Ti3GeN (Cmcm) | r²SCAN | C_abs/V of a small sphere in water (400–700 nm) 15 μm²/μm³ | C_abs/V of a small sphere in water (700–1350 nm) 5.4 μm²/μm³
AgCa5Pt4 (P4/mmm) | r²SCAN | C_abs/V of a small sphere in water (400–700 nm) 32 μm²/μm³ | C_abs/V of a small sphere in water (700–1350 nm) 3.0 μm²/μm³